| Crystal | Symmetry | Case | Method | Remark | Result |
|---|---|---|---|---|---|
| Zr5Sb3 | P63/mcm | - | DFT (r2SCAN) | - | average Zr Bader charge 1.05 e; average Sb Bader charge -1.75 e |
| CuTa4S8 | F-43m | - | DFT (r2SCAN) | - | rigidity modulus 40.5 GPa; elastic modulus 106 GPa; Poisson's coefficient ν 0.31; crystal density 7.11 g/cm^3; K 95.7 GPa; universal anisotropy index A^U 0.41 |
| hexagonal tungsten manganese phosphide WMnP2 | P6_3/mmc | - | DFT (r2SCAN) | - | formation energy from the elements -0.52 eV/atom |
| rhombohedral intermetallic BaMg2In4Al | R-3m | - | DFT (r2SCAN) | - | imaginary part of the dielectric constant due to interband transitions at 3 eV 12; imaginary part of the dielectric constant due to interband transitions at 5 eV 1.7 |
| tetragonal thallium iridium fluoride Tl2IrF6 | I4/mmm | - | DFT (r2SCAN) | - | magnetic moment 0.00 μB per atom |
| tetragonal intermetallic Ca4Cd3In | I4/mmm | - | DFT (r2SCAN) | - | optical absorption per unit volume of a small spherical particle in water between 400 and 700 nm 29 μm²/μm³; optical absorption per unit volume of a small spherical particle in water between 700 and 1350 nm 8.4 μm²/μm³ |
| orthorhombic intermetallic YZn | Cmcm | - | DFT (r2SCAN) | - | bare plasma frequency ωpl 3.76 eV; RMS Fermi velocity 3.84 ×10⁵ m/s; product of resistivity and mean free path 14.5 ×10⁻¹⁶ Ω m²; plasma frequency along the direction where it is lowest 2.91 eV; ωp,max 4.49 eV; best-axis ρλ 10.9 ×10⁻¹⁶ Ω m² |
| trigonal GeSiO4 | P3_121 | F on the O site (F(O)), 6c (0.13, 0.72, 0.79) | r2SCAN with HSE06 band edges | - | ε(+1/0) − Ev 4.27 eV; Ec − ε(+1/0) 2.24 eV; ε(0/−1) − Ev 4.51 eV; Ec − ε(0/−1) 1.99 eV |
| rhombohedral scandium indium sulfide ScInS2 | R-3m | n-type conduction | r2SCAN with spin–orbit coupling | The undoped crystal's own electrons and holes change the coefficient by 10 μV/K or more up to 10¹⁸ per cm³ at 600 K and up to 10¹⁹ at 900 K, and the second set's often at heavier doping and lower temperature too. Those values, of which some even have their sign reversed, hang on the gap, and on giving electrons and holes the same relaxation time. r2SCAN usually makes a gap too narrow. HSE06 gives these bands a gap of 0.82 eV | peak relaxation-time-normalized power factor at 300 K with S at least 100 μV K⁻¹ in absolute value 13 ×10¹⁰ W/(m K² s) |
| tetragonal sodium lithium scandium telluride NaLiSc2Te4 | I-4 | - | DFT-PBEsol | without LO-TO splitting | maximum zone-center phonon frequency (no LO-TO splitting) 267 cm-1 |
| monoclinic C10H12CdN10O4S2 | P2_1/c | - | hybrid DFT (HSE06) | - | computed band gap Eg 5.02 eV |
| Cu2ZnSnSe3S | P1 | Eu on Cu's site, site 1a at 0.3 0.76 0.53, in the growth that favours it most | r2SCAN with HSE06 band edges | further charges may be stable | formation energy at the VBM for charge state +1 1.44 eV |
| Sc3SnCN | P-3m1 | - | DFT (r2SCAN) | - | reflectance at 450 nm 40 %; reflectance at 550 nm 47 %; reflectance at 633 nm 51 %; reflectance at 650 nm 52 % |
| triclinic La8Bi7IO32 | P1 | spin-restricted | DFT (r2SCAN) | - | computed band gap Eg 0.58 eV |
| Rb3La2AuS4 | P2/m | - | hybrid DFT (HSE06) | - | computed band gap Eg 1.30 eV |
| RbBaAgVSe4 | I-4 | - | DFT-PBEsol | - | magnetic moment 0.12 μB per atom |
| CsNa2SbSeS3 | Cm | - | DFT (LDA) | - | computed smallest direct gap 1.994 eV |
| LiNbO2 | P63/mmc | - | r2SCAN+rVV10 | - | rigidity modulus 116 GPa; elastic modulus 284 GPa |
| AlS | R-3m | temperature: 300 | r2SCAN+rVV10 | - | LTC in the direction of easiest heat flow at 300 K from the phonon Boltzmann equation at the r2SCAN level 43.85 W/(m K); average LTC at 300 K excluding isotope scattering, from r2SCAN Boltzmann transport calculations 30.66 W/(m K); four-phonon contribution to the total scattering rate of heat-carrying phonons at 300 K (BTE, r2SCAN) 9.2 %; phonon mean free path at which the normalized cumulative κL reaches 0.5 (BTE with r2SCAN, T = 300 K) 88.4 nm; aa component of the lattice thermal conductivity tensor at 300 K (BTE with r2SCAN force constants) 43.85 W/(m K); phonon thermal conductivity along b at 300 K from r²SCAN Boltzmann transport calculations 43.85 W/(m K) |
| Al2TeSe4 | I4/m | - | r2SCAN and r2SCAN+rVV10 | - | maximum polar-mode LO frequency ωLO 402 cm-1 |
| orthorhombic intermetallic Sc5In2Bi2 | Cmce | - | r2SCAN+rVV10 | - | density of states at the Fermi level 0.55 per eV per atom |
| Hf2Zr2TiSe10 | Cm | - | rVV10 | - | formation energy from the elements -1.24 eV/atom |
| RbFeH4 | C2/m | - | r2SCAN shifted to the HSE06 gap | - | refractive index n (λ → ∞) 2.62; high-frequency relative permittivity 6.85; long-wavelength Δn 1.755; birefringence at 589 nm 0.820; photon energy hν at the 1 per micron onset of direct absorption 0.93 eV |
| tetragonal intermetallic MnCoAl2 | P4/mmm | - | DFT (r2SCAN) | - | rigidity modulus 98.5 GPa; elastic modulus 236 GPa; Poisson's coefficient ν 0.20; crystal density 5.58 g/cm^3; K 128 GPa; universal anisotropy index A^U 1.2 |
| tetragonal lead cadmium telluride Pb4CdTe5 | I4/mmm | - | GFN1-xTB (tight binding) | - | K0 80 GPa |
| La2Lu2SiGeO | P4/mmm | 2 + 2 superlattice | HSE12s | - | computed band gap Eg 0.00 eV |
| monoclinic Hg2Zn2TeS3 | C2 | - | r2SCAN's bands fitted to HSE06's (with spin-orbit coupling) | - | band-gap energy of the bands employed, from HSE06 with spin-orbit coupling (SOC) 1.26 eV |
| monoclinic C12H16CdN2S8 | C2/m | under biaxial strain of +1.6% in the (010) plane | r2SCAN+rVV10 | - | electron effective mass 1.89 m0 |
| Li5Ca7Sn11 | Cmcm | - | DFT (r2SCAN) | - | imaginary part of the dielectric constant due to interband transitions at 3 eV 13; imaginary part of the dielectric constant due to interband transitions at 5 eV 6.3 |
| rhombohedral nickel chromium titanium oxide NiCr2TiO6 | R3 | - | r2SCAN+U | - | 1D u_rms(Ni) at 298 K 0.062 Å; 1D u_rms(Cr) at 298 K 0.054 Å; 1D u_rms(Ti) at 298 K 0.058 Å; 1D u_rms(O) at 298 K 0.066 Å |
| orthorhombic intermetallic Hf2Zn3Ga3 | Pmmm | - | DFT (r2SCAN) | - | nearest-neighbour spacing d(Zn–Zn) 2.77 Å; shortest Zn–Ga distance 2.79 Å; shortest Hf–Ga distance 2.80 Å |
| tetragonal intermetallic Mn2WAl | P4/mmm | - | DFT (r2SCAN) | - | average Mn Bader charge -0.29 e; average W Bader charge -0.46 e; average Al Bader charge 1.03 e |